First-principles data

With r2SCAN+rVV10, we obtain for rhombohedral MnHfTe3 [R-3] a unit cell volume (hexagonal axes, Z = 6) of 860.4 Å³.
With PET-OMat-S (machine-learned potential), we obtain for VCrMo4N6 [P3m1] a unit cell volume (12 atoms) of 114.9 Å³.
With PET-OMat-S (machine-learned potential), we obtain for hexagonal TaPdS2 [P-6m2] a unit cell volume (4 atoms) of 72.95 Å³ and a volume per atom of 18.24 Å³.
Calculations on tetragonal AgZn2GaS4 [I-4] with r2SCAN+rVV10 yield a unit cell volume (Z = 2) of 323.8 Å³ and a volume per atom of 20.24 Å³.
With PET-OMAD-S (machine-learned potential), we obtain for monoclinic Cu2CdSnSe4 [C2] a unit cell volume (16 atoms) of 383.6 Å³.
With r2SCAN, we obtain for Cr5B2Si [I4/mcm] a unit cell volume of 318.1 Å³ and a number of atoms in the cell of 32.
With r2SCAN+rVV10, we obtain for rhombohedral Sr3Ca5Te8 [R-3m] a unit cell volume (hexagonal axes) of 1624 Å³ and a number of formula units Z of 3.
Calculations on monoclinic NaTi5Se8 [C2/m] with r2SCAN yield a unit cell volume of 600.3 Å³ and a number of formula units Z of 2.
With r2SCAN, we obtain for monoclinic Y2Rh3Si5 [C2/c] a unit cell volume of 650.8 Å³, a number of formula units Z of 4 and a volume per atom of 16.27 Å³.
Calculations on GdScO3 [P3m1] with SevenNet-0 (machine-learned potential) yield a unit cell volume (Z = 1) of 64.92 Å³.
With vdW-DF3-opt2, we obtain for monoclinic Ti2O3F2 [Cm] a unit cell volume (14 atoms) of 183.1 Å³.
Calculations on trigonal Pb2GaCl7 [P31m] with r2SCAN+rVV10 yield a unit cell volume of 298.5 Å³, a number of formula units Z of 1 and a volume per atom of 29.85 Å³.